Calculated properties

DFT (r2SCAN) run on Zr6CoAl2 in P-62m finished: resistivity times mean free path along worst axis = 25.7 ×10⁻¹⁶ Ω m², spin polarisation of current = 22 %
DFT (r2SCAN) run on Ca6PdZn5 in Cmmm finished: resistivity times mean free path along worst axis = 13.8 ×10⁻¹⁶ Ω m²